Computed values

Na2ScInBr6 (sodium scandium indium bromide) (Cmc2_1) was studied in r²SCAN+rVV10, where its unit cell volume (40 atoms) equals 1194 Å³. BaZnTi2N4 (R3) was studied in r2SCAN meta-GGA, where its conventional cell volume (hexagonal axes, 24 atoms) equals 401.3 Å³. Within r2SCAN meta-GGA, the La-Fe-Sn compound LaFeSn3 (I4mm) is found to have a cell volume (Z = 2) of 248.7 Å³. Within PBEsol, at 300 K with vibrations, on the crystal relaxed again in that, SnTi2C MAX phase is found to have a cell volume of 117.5 Å³, a number of formula units Z of 2 and a volume per atom of 14.69 Å³. Ga3In3As4PSb (Pm) was studied in DFT (PBE), where its unit cell volume (12 atoms) equals 325.6 Å³. CsUF6 (cesium uranium fluoride) (R-3) was studied in HISS, where its unit cell volume (hexagonal axes, Z = 3) equals 500.2 Å³. La2FeVO6 (lanthanum iron vanadium oxide) (P2_1/c) was studied in r²SCAN+U, where its unit-cell volume equals 243.8 Å³ and its number of atoms in the cell equals 20. Within PET-OMAD-S (machine-learned potential), the Mg-Ti-Ir-Tl compound MgTiIrTl (F-43m) is found to have a unit cell volume of 268.5 Å³, a number of atoms in the cell of 16 and a volume per atom of 16.78 Å³. InAl2P3 (indium aluminum phosphide) (P3m1) was studied in DFT (PBEsol), where its cell volume V equals 132.1 Å³ and its number of formula units Z equals 1. Within DFT (PBEsol), Cd2Ni3Si (R-3m) is found to have a conventional cell volume (hexagonal axes, Z = 3) of 240.2 Å³ and a volume per atom of 13.34 Å³. Within r2SCAN meta-GGA, full-Heusler SnNi2Tm is found to have a unit cell volume (Z = 4) of 257.4 Å³. Within r2SCAN meta-GGA, NaMnTe2 (P3121) is found to have a cell volume of 673.7 Å³ and a number of formula units Z of 6. Within DFT-LDA, the La-Y-Au-Zn compound LaYAuZn (F-43m) is found to have a volume of the conventional unit cell (16 atoms) of 371.7 Å³ and a volume per atom of 23.23 Å³. BeAg2PbTe4 (beryllium silver lead telluride) (I-42m) was studied in r2SCAN meta-GGA, where its volume of the unit cell (16 atoms) equals 498.4 Å³. V6O5F19 (P1) was studied in r²SCAN+U+rVV10, where its unit cell volume (30 atoms) equals 369.6 Å³ and its volume per atom equals 12.32 Å³. HfSnS4 (hafnium tin sulfide) (P-4m2) was studied in DFT (PBEsol), where its conventional cell volume (Z = 1) equals 125.2 Å³ and its volume per atom equals 20.87 Å³. Ba3SrCa2F6 (barium strontium calcium fluoride) (C2/m) was studied in r²SCAN+SOC, where its unit-cell volume equals 647.4 Å³, its number of formula units Z equals 2 and its volume per atom equals 26.97 Å³. Within r2SCAN meta-GGA, La6AgBi5 (C2/m) is found to have a unit-cell volume (24 atoms) of 869.5 Å³. AuAg2AsS4 (P-42m) was studied in DFT (PBEsol), where its unit cell volume (8 atoms) equals 174.5 Å³. HfRh6Si4 (P-6m2) was studied in r2SCAN meta-GGA, where its conventional cell volume equals 154.1 Å³, its number of formula units Z equals 1 and its volume per atom equals 14.01 Å³. Within r2SCAN meta-GGA, the Sr-Au-Al compound SrAuAl2 (Cmcm) is found to have a cell volume V of 367.7 Å³ and a number of atoms in the cell of 16. Within r²SCAN+rVV10, RuB2 (ruthenium boride) (Pnma) is found to have a volume of the unit cell of 104.3 Å³ and a number of formula units Z of 4. BeMgSn2Sb4 (beryllium magnesium tin antimonide) (I-42m) was studied in PBE0, where its volume of the conventional unit cell (Z = 2) equals 494.3 Å³. RbHgRu2O8 (C2/m) was studied in r2SCAN meta-GGA, where its cell volume (Z = 2) equals 390.7 Å³. Pb3MoO6 (lead molybdenum oxide) (C2/m) was studied in DFT (PBEsol), where its cell volume (20 atoms) equals 302.7 Å³. Within CHGNet 0.3.0 (machine-learned potential), MgSO4 (Cmcm) is found to have a cell volume (24 atoms) of 273.9 Å³ and a volume per atom of 11.41 Å³. the Ru-Pt compound RuPt (P-6m2) was studied in DFT (PBEsol), where its unit cell volume (2 atoms) equals 28.35 Å³. Within r²SCAN+rVV10, SbP2O6F (C2/c) is found to have a unit cell volume of 586.4 Å³, a number of atoms in the cell of 40 and a volume per atom of 14.66 Å³. LaLuInF7 (lanthanum lutetium indium fluoride) (Amm2) was studied in r²SCAN+rVV10, where its unit cell volume equals 359.2 Å³ and its number of atoms in the cell equals 20. the Ag-Zn-Sn compound Ag6ZnSn (Amm2) was studied in r2SCAN meta-GGA, where its unit cell volume equals 282.9 Å³ and its number of atoms in the cell equals 16. Within PET-OMAD-S (machine-learned potential), BaSrTi2O6 (barium strontium titanium oxide) (P4/mmm) (remark: doubtful: the cells may differ in a second way, such as a distortion that only some of them made, so their differences needn't come from the stated change) is found to have a unit cell volume of 121.7 Å³ and a number of atoms in the cell of 10. the Rh-Pt-Al compound Rh2PtAl3 (P4/mmm) was studied in LAK, where its unit cell volume equals 83.64 Å³ and its number of formula units Z equals 1.